DFT results

At the r2SCAN level, SnAs2O4 (space group P21/c) shows a phonon contribution to the entropy (T = 50 K) of 23.8 J/(mol K), a phonon contribution to the entropy (T = 100 K) of 60.9 J/(mol K), a phonon contribution to the entropy (T = 200 K) of 126.0 J/(mol K), a phonon contribution to the entropy (T = 298 K) of 176.4 J/(mol K), a phonon contribution to the entropy (T = 600 K) of 282.8 J/(mol K) and a phonon contribution to the entropy (T = 1000 K) of 368.2 J/(mol K).

At the r2SCAN, quasi-harmonic to first order, at constant pressure, with the electrons' part, if any level, Ta3YN6 (space group P21/m) shows a constant-pressure heat capacity C_p at 300 K computed with the r2SCAN functional of 187 J/(mol K).

According to r2SCAN, Pd2Mg2La (space group I4/mmm) has an E_above_hull of 19 meV atom⁻¹, a cohesive energy of 3.77 eV atom⁻¹, a DOS at the Fermi level of 0.45 per eV per atom, a bare electronic specific heat coefficient γ of 5.25 mJ/(mol K²) and a crystal density of 6.19 g/cm^3.

According to PBEsol+DMFT, a (001) slab of W4Ta2Ti (space group C2/m) (7.1 Å thick film) has a Sommerfeld coefficient of 16.681 mJ/(mol K²).

At the r2SCAN level, delta′-dititanium nitride (Ti2N) shows a molar heat capacity at constant volume at 50 K of 5.4 J/(mol K), a molar heat capacity at constant volume at 100 K of 21.3 J/(mol K), a molar heat capacity at constant volume at 200 K of 44.7 J/(mol K), a molar heat capacity at constant volume at 298 K of 57.0 J/(mol K), a molar heat capacity at constant volume at 600 K of 69.3 J/(mol K) and a molar heat capacity at constant volume at 1000 K of 72.9 J/(mol K).

At the PBEsol+DMFT level, the (10-10) surface of Nb2RhAl3 (space group P63/mmc) (13.5 Å film) shows a Sommerfeld coefficient of 6.744 mJ/(mol K²).

According to PBEsol+DMFT, HgV (space group P21/m) has a Sommerfeld coefficient of 7.694 mJ/(mol K²).

At the r2SCAN+rVV10 level, Cs2LiNbS4 (space group P-1) shows a molar heat capacity at constant volume at 50 K of 79.2 J/(mol K), a molar heat capacity at constant volume at 100 K of 124.0 J/(mol K), a molar heat capacity at constant volume at 200 K of 164.8 J/(mol K), a molar heat capacity at constant volume at 298 K of 181.6 J/(mol K), a molar heat capacity at constant volume at 600 K of 194.4 J/(mol K) and a molar heat capacity at constant volume at 1000 K of 197.6 J/(mol K).

According to r2SCAN, Sc2Co5InSi2 (space group P4/mbm) has an E_above_hull of 100 meV atom⁻¹, a cohesive energy of 4.74 eV atom⁻¹, a DOS at the Fermi level of 0.37 per eV per atom, a bare electronic specific heat coefficient γ of 8.8 mJ/(mol K²) and a crystal density of 6.68 g/cm^3.

According to r2SCAN, MoMg3O6 (space group R3) has a phonon contribution to the entropy (T = 50 K) of 4 J/(mol K), a phonon contribution to the entropy (T = 100 K) of 26 J/(mol K), a phonon contribution to the entropy (T = 200 K) of 93 J/(mol K), a phonon contribution to the entropy (T = 298 K) of 157 J/(mol K), a phonon contribution to the entropy (T = 600 K) of 304 J/(mol K) and a phonon contribution to the entropy (T = 1000 K) of 424 J/(mol K).

At the r2SCAN level, Ru4MnNb3 (space group Pmmm) shows an E_above_hull of 5 meV atom⁻¹, a cohesive energy of 6.27 eV atom⁻¹, a DOS at the Fermi level of 0.47 per eV per atom, a bare electronic specific heat coefficient γ of 8.80 mJ/(mol K²) and a crystal density of 9.98 g/cm^3.

According to r2SCAN, AlFeCrW (space group F-43m) has an E_above_hull of 195 meV atom⁻¹, a cohesive energy of 4.88 eV atom⁻¹, a DOS at the Fermi level of 0.48 per eV per atom, a bare electronic specific heat coefficient γ of 4.56 mJ/(mol K²), a crystal density of 10.16 g/cm^3 and a heat of formation with spin-orbit effects included of 0.055 eV atom⁻¹.